Simulation summary

Hf₂YF₁₁ (Ibam, orthorhombic) by r2SCAN => lattice vibrational entropy at 50 K 29 J/(mol K), lattice vibrational entropy at 100 K 98 J/(mol K), lattice vibrational entropy at 200 K 235 J/(mol K), lattice vibrational entropy at 298 K 344 J/(mol K), lattice vibrational entropy at 600 K 566 J/(mol K), lattice vibrational entropy at 1000 K 739 J/(mol K)
TlI₃O₉ (R-3, rhombohedral) by r2SCAN+rVV10 => lattice vibrational entropy at 50 K 47 J/(mol K), lattice vibrational entropy at 100 K 117 J/(mol K), lattice vibrational entropy at 200 K 237 J/(mol K), lattice vibrational entropy at 298 K 330 J/(mol K), lattice vibrational entropy at 600 K 525 J/(mol K), lattice vibrational entropy at 1000 K 682 J/(mol K)
BaAg2ZrS4 (I222) by r2SCAN+rVV10 => lattice vibrational entropy at 50 K 59.2 J/(mol K), lattice vibrational entropy at 100 K 132.8 J/(mol K), lattice vibrational entropy at 200 K 239.2 J/(mol K), lattice vibrational entropy at 298 K 311.2 J/(mol K), lattice vibrational entropy at 600 K 444.8 J/(mol K), lattice vibrational entropy at 1000 K 545.6 J/(mol K)
CaPdPt2O6 (Cmmm) by r2SCAN => lattice vibrational entropy at 50 K 9 J/(mol K), lattice vibrational entropy at 100 K 39 J/(mol K), lattice vibrational entropy at 200 K 109 J/(mol K), lattice vibrational entropy at 298 K 174 J/(mol K), lattice vibrational entropy at 600 K 320 J/(mol K), lattice vibrational entropy at 1000 K 441 J/(mol K)
TbTlSe₂ (R-3m, rhombohedral) by r2SCAN+rVV10 => lattice vibrational entropy at 50 K 38.4 J/(mol K), lattice vibrational entropy at 100 K 86.0 J/(mol K), lattice vibrational entropy at 200 K 148.0 J/(mol K), lattice vibrational entropy at 298 K 186.4 J/(mol K), lattice vibrational entropy at 600 K 255.2 J/(mol K), lattice vibrational entropy at 1000 K 306.0 J/(mol K)
CaRb₆I₈ (R-3, rhombohedral) by r2SCAN+rVV10 => lattice vibrational entropy at 50 K 219 J/(mol K), lattice vibrational entropy at 100 K 435 J/(mol K), lattice vibrational entropy at 200 K 681 J/(mol K), lattice vibrational entropy at 298 K 828 J/(mol K), lattice vibrational entropy at 600 K 1088 J/(mol K), lattice vibrational entropy at 1000 K 1278 J/(mol K)
RhLaSi₂ (Cmcm, orthorhombic) by r2SCAN => lattice vibrational entropy at 50 K 12.0 J/(mol K), lattice vibrational entropy at 100 K 40.4 J/(mol K), lattice vibrational entropy at 200 K 90.0 J/(mol K), lattice vibrational entropy at 298 K 125.2 J/(mol K), lattice vibrational entropy at 600 K 192.0 J/(mol K), lattice vibrational entropy at 1000 K 242.0 J/(mol K)
Bi₂CaSe₄ (R-3m, rhombohedral) by r2SCAN+rVV10 => lattice vibrational entropy at 50 K 49.0 J/(mol K), lattice vibrational entropy at 100 K 125.3 J/(mol K), lattice vibrational entropy at 200 K 231.0 J/(mol K), lattice vibrational entropy at 298 K 297.5 J/(mol K), lattice vibrational entropy at 600 K 417.2 J/(mol K), lattice vibrational entropy at 1000 K 506.1 J/(mol K)
Sr₂LiSiO₄F (P2₁/m, monoclinic) by r2SCAN => lattice vibrational entropy at 50 K 15.3 J/(mol K), lattice vibrational entropy at 100 K 55.8 J/(mol K), lattice vibrational entropy at 200 K 134.1 J/(mol K), lattice vibrational entropy at 298 K 196.2 J/(mol K), lattice vibrational entropy at 600 K 329.4 J/(mol K), lattice vibrational entropy at 1000 K 437.4 J/(mol K)
Fe(C₃H₆O)₂(SCN)₂ (P-1, triclinic) by r2SCAN+rVV10 => lattice vibrational entropy at 50 K 46 J/(mol K), lattice vibrational entropy at 100 K 135 J/(mol K), lattice vibrational entropy at 200 K 284 J/(mol K), lattice vibrational entropy at 298 K 397 J/(mol K), lattice vibrational entropy at 600 K 662 J/(mol K), lattice vibrational entropy at 1000 K 910 J/(mol K)
SbAs2P (Pm) by r2SCAN+rVV10 => lattice vibrational entropy at 50 K 24.0 J/(mol K), lattice vibrational entropy at 100 K 58.0 J/(mol K), lattice vibrational entropy at 200 K 110.8 J/(mol K), lattice vibrational entropy at 298 K 146.8 J/(mol K), lattice vibrational entropy at 600 K 214.0 J/(mol K), lattice vibrational entropy at 1000 K 264.4 J/(mol K)
MnOF (P4₁2₁2, tetragonal) by r2SCAN+U => lattice vibrational entropy at 50 K 2.1 J/(mol K), lattice vibrational entropy at 100 K 11.1 J/(mol K), lattice vibrational entropy at 200 K 35.4 J/(mol K), lattice vibrational entropy at 298 K 56.7 J/(mol K), lattice vibrational entropy at 600 K 102.6 J/(mol K), lattice vibrational entropy at 1000 K 139.2 J/(mol K)
In3O3(PO4) (R3m) by r2SCAN => lattice vibrational entropy at 50 K 30 J/(mol K), lattice vibrational entropy at 100 K 80 J/(mol K), lattice vibrational entropy at 200 K 168 J/(mol K), lattice vibrational entropy at 298 K 240 J/(mol K), lattice vibrational entropy at 600 K 397 J/(mol K), lattice vibrational entropy at 1000 K 527 J/(mol K)
MnKAs (P4/nmm, tetragonal) by r2SCAN+rVV10 => lattice vibrational entropy at 50 K 10.8 J/(mol K), lattice vibrational entropy at 100 K 37.8 J/(mol K), lattice vibrational entropy at 200 K 80.1 J/(mol K), lattice vibrational entropy at 298 K 108.0 J/(mol K), lattice vibrational entropy at 600 K 159.3 J/(mol K), lattice vibrational entropy at 1000 K 197.1 J/(mol K)
In₄GeS₃ (I4/mmm, tetragonal) by r2SCAN => lattice vibrational entropy at 50 K 45.6 J/(mol K), lattice vibrational entropy at 100 K 128.0 J/(mol K), lattice vibrational entropy at 200 K 246.4 J/(mol K), lattice vibrational entropy at 298 K 321.6 J/(mol K), lattice vibrational entropy at 600 K 459.2 J/(mol K), lattice vibrational entropy at 1000 K 560.0 J/(mol K)
LiKO (Cmce, orthorhombic) by r2SCAN => lattice vibrational entropy at 50 K 7.2 J/(mol K), lattice vibrational entropy at 100 K 23.1 J/(mol K), lattice vibrational entropy at 200 K 51.3 J/(mol K), lattice vibrational entropy at 298 K 73.5 J/(mol K), lattice vibrational entropy at 600 K 120.0 J/(mol K), lattice vibrational entropy at 1000 K 156.9 J/(mol K)